formula	method	remark	Allen–Feldman thermal conductivity κAF at 300 K [W/m-K]	thermal diffusivity coefficient at 300 K [mm²/s]
amorphous indium tin gallium oxide (In0.6Sn0.35Ga0.05O1.675)	r²SCAN+rVV10	a learned potential made the glass; this method failed its lab check; its conductivities tend to be low	0.780	0.319
amorphous Ti0.5Zr0.32La0.18Ox	r²SCAN+rVV10	a learned potential made the glass; this method failed its lab check; its conductivities tend to be low	0.978	0.391